Within r2SCAN, MnNbO4 [#109] is found to have a site magnetic moment (max.) of 3.29 Bohr magnetons, a magnetization of 0.70 T and an E(lowest non-FM order) − E(FM) of 18 meV per magnetic atom.

Within SevenNet-l3i5 (machine-learned potential), wurtzite boron phosphide is found to have an E_form of -0.4 eV per atom. When BP (phase not stated) is measured, the formation enthalpy is -27.6 kcal/mol (298 K, crystalline, fluorine bomb calorimetry).

Within r²SCAN+U+rVV10 fit to orders, Monte Carlo, Cl5CoCs2 [#123] is found to have a Néel temperature from energy mapping of 56 K.

Within optB86b-vdW, rock-salt SrSe [Fm-3m] (+1.5% uniaxial strain along [001], other dimensions held) (remark: doubtful) is found to have an effective mass of electrons of 0.39 mₑ.

Within r2SCAN, O2RbSc [#194] is found to have a shear modulus of elasticity of 62.9 GPa and a tensile modulus of 158 GPa.

lanthanum yttrium oxide [#156] (at 6 GPa) was studied in LDA, where its effective mass of electrons equals 0.99 mₑ.

KF [Fm-3m] (at 15 GPa) was studied in PBEsol, where its isotropic Poisson ratio (VRH) equals 0.392. In experiments on KF (Fm-3m) at ambient pressure, the Poisson's ratio is 0.28.

Within r²SCAN+rVV10, cesium nitrite [#152] is found to have a V/N of 19 A^3/atom.

BiKTe2 [#166] was studied in r2SCAN, where its m*_DOS,e equals 0.27 mₑ, its r2SCAN conduction-band effective mass in the lightest direction equals 0.14 mₑ, its r²SCAN conduction-band effective mass in the heavy-mass direction equals 1.37 mₑ, its vertical energy gap from the conduction band edge to the next band up equals 0.75 eV, its m*_DOS,h equals 8.14 mₑ and its hole effective mass in the lightest direction equals 0.96 mₑ.

Within r2SCAN, Pt3CuB [P-62m] is found to have a V/N of 14 A^3/atom.

Within PBE+D3(BJ), an atomically thin sheet of SSeZr (two layers, turned 180°, Se over S) is found to have an interlayer binding energy of the bilayer of 0.279 J/m².

LiIn2SbO6 [Pc] was studied in r2SCAN, where its mass density equals 6.26 g/cc, its decomposition energy (negative if stable) equals 33 meV per atom and its atomisation energy per atom equals 4.43 eV per atom.

AlSiTe2Zr2 [#115] was studied in phonons alone in r²SCAN, at 300 K, where its electron MFP at 300 K from r²SCAN equals 12.7 nm.

CaHgSn [#186] was studied in r2SCAN, where its mass density equals 7.56 g/cc, its decomposition energy (negative if stable) equals -43 meV per atom, its atomisation energy per atom equals 2.54 eV per atom and its electronic DOS g(E_F) equals 0.12 per eV per atom.

Within HSE06, Na6BiH2Br [P63/mmc] is found to have a calculated min. direct gap of 2.22 eV.

Within HSE06, PbPdF6 [R-3] is found to have an E_form of -1.7 eV per atom.